{"formula": "magnetoplumbite-type strontium hexaferrite", "xc": "RPBE", "highest Γ-point phonon frequency including LO-TO splitting [cm⁻¹]": 599}
{"formula": "zinc blende ZnS", "xc": "B3LYP", "highest Γ-point phonon frequency including LO-TO splitting [cm⁻¹]": 334, "zone-center LO phonon frequency [cm⁻¹]": 334, "experiment": "zone-centre LO phonon 352 cm⁻¹ (zincblende, 298 K)"}
{"formula": "Li3NiCoMnO6", "sg": "C2", "xc": "HSE06+D3", "highest Γ-point phonon frequency including LO-TO splitting [cm⁻¹]": 734}
{"formula": "TmPO4", "sg": "I41/amd", "xc": "GGA-PBEsol", "highest Γ-point phonon frequency including LO-TO splitting [cm⁻¹]": 1169}
{"formula": "rock-salt AgF", "sg": "Fm-3m", "xc": "r2SCAN-L", "remark": "the same as without the splitting, since it is a metal in r²SCAN-L", "highest Γ-point phonon frequency including LO-TO splitting [cm⁻¹]": 184, "experiment": "zone-centre LO phonon 9.6 THz (NaCl structure)"}
{"formula": "alpha-potassium lutetium tungstate", "xc": "HSE06+D3", "highest Γ-point phonon frequency including LO-TO splitting [cm⁻¹]": 979}
{"formula": "rock-salt NaCl", "sg": "Fm-3m", "xc": "PBE+D3", "highest Γ-point phonon frequency including LO-TO splitting [cm⁻¹]": 263, "zone-center LO phonon frequency [cm⁻¹]": 263, "experiment": "zone-centre LO phonon 264 cm⁻¹ (rock-salt, single crystal, from assignment of second-order Raman spectra)"}
{"formula": "delafossite CuGaO2", "sg": "R-3m", "xc": "B3LYP", "highest Γ-point phonon frequency including LO-TO splitting [cm⁻¹]": 740}
{"formula": "spinel silver molybdate", "xc": "HSEsol", "highest Γ-point phonon frequency including LO-TO splitting [cm⁻¹]": 921}